Computed values

BiGaCrO6 [P4_2nm] was studied in r2SCAN, where its √⟨u_c²⟩ of Bi at 298 K equals 0.052 Å, its u_rms,⊥c(Bi, 298 K) equals 0.062 Å, its √⟨u_c²⟩ of Ga at 298 K equals 0.057 Å, its u_rms,⊥c(Ga, 298 K) equals 0.068 Å, its √⟨u_c²⟩ of Cr at 298 K equals 0.053 Å and its u_rms,⊥c(Cr, 298 K) equals 0.061 Å. SrZr(PO4)2 [P-1] was studied in r2SCAN, where its highest polar LO phonon frequency equals 1218 cm⁻¹. Within DD-RSH-CAM, interstitial hydrogen in ordered Mg0.75Zn0.25Se [P-43m] is found to have a trap level Et − Ev (−/+) of 2.53 eV and a trap depth Ec − Et (−/+) of 1.58 eV. Within r2SCAN, Nb2WMn [P4/mmm] is found to have an ε2^inter(3 eV) of 20 and an ε2^inter(5 eV) of 17.